Simulation summary

With r²SCAN+U+rVV10, we obtain for YCrI$_{6}$ (space group C2) a hole mass within layers of 2.1 m_e, a hole density of states mass of 1.2 m_e, an effective density of valence states at 300 K of 3.5e+19 per cm³, a distance to the next valence band of its spin of 0.00 eV and a distance to the valence top of the other spin of 0.07 eV.